According to r2SCAN+U, YMoF6 in R-3 has a stiffness coefficient c11 of 24.1 GPa, a stiffness coefficient c12 of -17.2 GPa, a stiffness coefficient c13 of 6.9 GPa, a stiffness coefficient c33 of 36.5 GPa, a stiffness coefficient c44 of 23.3 GPa and a stiffness coefficient c14 of -13.7 GPa.
According to r2SCAN meta-GGA, Zr2TiZn in #123 has a stiffness coefficient c11 of 143 GPa, a stiffness coefficient c12 of 63.0 GPa, a stiffness coefficient c13 of 78.7 GPa, a stiffness coefficient c33 of 142 GPa, a stiffness coefficient c44 of 67.9 GPa and a stiffness coefficient c66 of 45.3 GPa.
At the r2SCAN meta-GGA level, Y2ScMgC in #123 shows a stiffness coefficient c11 of 132 GPa, a stiffness coefficient c12 of 45.0 GPa, a stiffness coefficient c13 of 41.6 GPa, a stiffness coefficient c33 of 148 GPa, a stiffness coefficient c44 of 57.2 GPa and a stiffness coefficient c66 of 47.8 GPa.
At the r2SCAN+rVV10 level, Ba2GeS5 in #8 shows a stiffness coefficient c44 of 10.4 GPa, a stiffness coefficient c55 of 11.5 GPa, a stiffness coefficient c66 of 14.2 GPa, a stiffness coefficient c15 of -2.3 GPa, a stiffness coefficient c25 of -1.6 GPa and a stiffness coefficient c35 of 10.1 GPa.
At the r2SCAN meta-GGA level, Mg2InSbN4 in Pmn21 shows a stiffness coefficient c44 of 59.8 GPa, a stiffness coefficient c55 of 59.3 GPa and a stiffness coefficient c66 of 61.1 GPa.
At the r2SCAN+rVV10 level, Tb(NO3)3 in P21/c shows a stiffness coefficient c46 of -0.6 GPa.
At the r2SCAN meta-GGA level, Zr4PdPt in Cmmm shows a stiffness coefficient c11 of 212 GPa, a stiffness coefficient c12 of 112 GPa, a stiffness coefficient c13 of 112 GPa, a stiffness coefficient c22 of 162 GPa, a stiffness coefficient c23 of 111 GPa and a stiffness coefficient c33 of 212 GPa.
According to r2SCAN meta-GGA, Sr3Mg4Au4 in #71 has a stiffness coefficient c11 of 74.8 GPa, a stiffness coefficient c12 of 48.2 GPa, a stiffness coefficient c13 of 34.0 GPa, a stiffness coefficient c22 of 69.1 GPa, a stiffness coefficient c23 of 27.6 GPa and a stiffness coefficient c33 of 81.2 GPa.
At the r2SCAN meta-GGA level, Lu(SeO3)F in #14 shows a stiffness coefficient c46 of -2.6 GPa.
According to r2SCAN+rVV10, KSn3As3 in #62 has a stiffness coefficient c44 of 15.2 GPa, a stiffness coefficient c55 of 13.0 GPa and a stiffness coefficient c66 of 30.4 GPa.
According to r2SCAN meta-GGA, NaCdVO4 in #63 has a stiffness coefficient c11 of 151 GPa, a stiffness coefficient c12 of 47.9 GPa, a stiffness coefficient c13 of 57.1 GPa, a stiffness coefficient c22 of 149 GPa, a stiffness coefficient c23 of 76.7 GPa and a stiffness coefficient c33 of 159 GPa.
According to r2SCAN meta-GGA, Hf4Rh5Pt in #12 has a stiffness coefficient c46 of -7.9 GPa.
According to r2SCAN meta-GGA, LaCuPF in #129 has a stiffness coefficient c11 of 211 GPa, a stiffness coefficient c12 of 51.8 GPa, a stiffness coefficient c13 of 81.6 GPa, a stiffness coefficient c33 of 160 GPa, a stiffness coefficient c44 of 69.7 GPa and a stiffness coefficient c66 of 53.0 GPa.
At the r2SCAN meta-GGA level, La2Pd6GeB in #166 shows a stiffness coefficient c11 of 180 GPa, a stiffness coefficient c12 of 96.8 GPa, a stiffness coefficient c13 of 98.8 GPa, a stiffness coefficient c33 of 159 GPa, a stiffness coefficient c44 of 41.1 GPa and a stiffness coefficient c14 of -12.1 GPa.
At the r2SCAN+U level, MgMnP2O7 in #2 shows a stiffness coefficient c11 of 212 GPa, a stiffness coefficient c12 of 64.1 GPa, a stiffness coefficient c13 of 41.1 GPa, a stiffness coefficient c22 of 131 GPa, a stiffness coefficient c23 of 12.4 GPa and a stiffness coefficient c33 of 104 GPa.
According to r2SCAN+rVV10, CuTa2S4 in #156 has a stiffness coefficient c11 of 212 GPa, a stiffness coefficient c12 of 61.1 GPa, a stiffness coefficient c13 of 19.9 GPa, a stiffness coefficient c33 of 97.7 GPa, a stiffness coefficient c44 of 16.2 GPa and a stiffness coefficient c14 of -0.5 GPa.
According to r2SCAN meta-GGA, BaAu2Ge in #119 has a stiffness coefficient c11 of 106 GPa, a stiffness coefficient c12 of 26.0 GPa, a stiffness coefficient c13 of 41.8 GPa, a stiffness coefficient c33 of 106 GPa, a stiffness coefficient c44 of 9.7 GPa and a stiffness coefficient c66 of 9.1 GPa.
At the r2SCAN meta-GGA level, Mg3Pd2Zn4 in #12 shows a stiffness coefficient c11 of 130 GPa, a stiffness coefficient c12 of 51.7 GPa, a stiffness coefficient c13 of 52.8 GPa, a stiffness coefficient c22 of 172 GPa, a stiffness coefficient c23 of 63.3 GPa and a stiffness coefficient c33 of 107 GPa.
At the r2SCAN meta-GGA level, La6RuGa2 in #189 shows a stiffness coefficient c11 of 65.9 GPa, a stiffness coefficient c12 of 44.4 GPa, a stiffness coefficient c13 of 38.2 GPa, a stiffness coefficient c33 of 71.5 GPa and a stiffness coefficient c44 of 15.3 GPa.
According to r2SCAN meta-GGA, CaScO(AsO4) in C2/c (remark: elastically unstable) has a stiffness coefficient c46 of 38.1 GPa.
According to r2SCAN+rVV10, BaLaCuTe2Se in #63 has a stiffness coefficient c44 of 23.6 GPa, a stiffness coefficient c55 of 25.2 GPa and a stiffness coefficient c66 of 33.9 GPa.
At the r2SCAN meta-GGA level, Sr2Ag(BO3)2 in C2/m shows a stiffness coefficient c46 of -3.2 GPa.
At the r2SCAN meta-GGA level, Ba4Au in Pm-3m shows a stiffness coefficient c11 of 25.8 GPa, a stiffness coefficient c12 of 9.1 GPa and a stiffness coefficient c44 of 7.5 GPa.
At the r2SCAN meta-GGA level, LaScGe2O7 in #5 shows a stiffness coefficient c11 of 259 GPa, a stiffness coefficient c12 of 83.6 GPa, a stiffness coefficient c13 of 105 GPa, a stiffness coefficient c22 of 152 GPa, a stiffness coefficient c23 of 104 GPa and a stiffness coefficient c33 of 184 GPa.
According to r2SCAN+rVV10, Sc2SbTe in #194 has a stiffness coefficient c11 of 113 GPa, a stiffness coefficient c12 of 44.4 GPa, a stiffness coefficient c13 of 53.3 GPa, a stiffness coefficient c33 of 117 GPa and a stiffness coefficient c44 of 62.3 GPa.
At the r2SCAN+rVV10 level, K2CuNbSe4 in #70 shows a stiffness coefficient c44 of 4.5 GPa, a stiffness coefficient c55 of 6.3 GPa and a stiffness coefficient c66 of 13.3 GPa.
According to r2SCAN meta-GGA, Ir5B4 in #194 has a stiffness coefficient c11 of 436 GPa, a stiffness coefficient c12 of 283 GPa, a stiffness coefficient c13 of 271 GPa, a stiffness coefficient c33 of 357 GPa and a stiffness coefficient c44 of 190 GPa.
At the r2SCAN meta-GGA level, Pt9Cu2Ag in #123 shows a stiffness coefficient c11 of 300 GPa, a stiffness coefficient c12 of 208 GPa, a stiffness coefficient c13 of 205 GPa, a stiffness coefficient c33 of 302 GPa, a stiffness coefficient c44 of 92.8 GPa and a stiffness coefficient c66 of 94.3 GPa.
According to r2SCAN meta-GGA, Ca2AuGe in #11 has a stiffness coefficient c46 of 1.2 GPa.
At the r2SCAN meta-GGA level, Zr7O8N4 in #1 shows a stiffness coefficient c45 of -11.6 GPa, a stiffness coefficient c46 of -3.6 GPa and a stiffness coefficient c56 of 2.0 GPa.
According to r2SCAN meta-GGA, Sr2MoO5 in P1 has a stiffness coefficient c44 of 32.1 GPa, a stiffness coefficient c55 of 27.3 GPa, a stiffness coefficient c66 of 51.5 GPa, a stiffness coefficient c14 of 0.0 GPa, a stiffness coefficient c15 of 0.7 GPa and a stiffness coefficient c16 of 1.1 GPa.
At the r2SCAN+rVV10 level, BaSnP in P4/nmm shows a stiffness coefficient c11 of 58.6 GPa, a stiffness coefficient c12 of 45.4 GPa, a stiffness coefficient c13 of 9.0 GPa, a stiffness coefficient c33 of 120 GPa, a stiffness coefficient c44 of 6.6 GPa and a stiffness coefficient c66 of 41.0 GPa.